Simulation summary

Q: What does r2SCAN give for Ni3Si/Si (111), with interfacial Sb?
A: The interfacial energy per unit area (γ_int) is 0.66 J m⁻².

Task: estimate the r2SCAN result for NbGa3/SiGe (001).
Answer: interfacial energy per unit area (γ_int) 1.22 J m⁻²

Task: estimate the r2SCAN result for Y3Ge5/4H-SiC (0001).
Answer: interfacial energy per unit area (γ_int) 1.58 J m⁻²

Q: What does r2SCAN give for Ni2Ge/ZnS (001)?
A: The interfacial energy per unit area (γ_int) is 1.21 J m⁻².

Task: estimate the r2SCAN result for NbPd3/4H-SiC (000-1).
Answer: interfacial energy per unit area (γ_int) 1.32 J m⁻²

Q: What does r2SCAN give for VSi2/Cd2SeTe (001)?
A: The interfacial energy per unit area (γ_int) is 1.46 J m⁻².

Task: estimate the r2SCAN result for TaRu/SiGe (110).
Answer: interfacial energy per unit area (γ_int) 0.10 J m⁻²

Task: estimate the r2SCAN result for Be/Ge (001).
Answer: interfacial energy per unit area (γ_int) 1.57 J m⁻²

Q: What does r2SCAN give for Er/AlGaSb2 (110)?
A: The interfacial energy per unit area (γ_int) is -1.83 J m⁻².

Q: What does r2SCAN give for LaIr5/diamond (111)?
A: The interfacial energy per unit area (γ_int) is 3.36 J m⁻².

Task: estimate the r2SCAN result for CaSi/Si (110), with interfacial Zr.
Answer: interfacial energy per unit area (γ_int) 0.33 J m⁻²

Q: What does r2SCAN give for Pd2B/AlGaN2 (000-1)?
A: The interfacial energy per unit area (γ_int) is 1.79 J m⁻².

Q: What does r2SCAN give for Sc3Si5/Si (111), with interfacial Pt?
A: The interfacial energy per unit area (γ_int) is -0.08 J m⁻².

Task: estimate the r2SCAN result for CoSn2/α-Ga2O3 (0001).
Answer: interfacial energy per unit area (γ_int) 1.12 J m⁻²

Q: What does r2SCAN give for PtSi on Cd2SeTe(110)?
A: The interfacial energy per unit area (γ_int) is 0.722 J m⁻².

Q: What does r2SCAN give for Pt2Si on diamond(111)?
A: The interfacial energy per unit area (γ_int) is 2.99 J m⁻².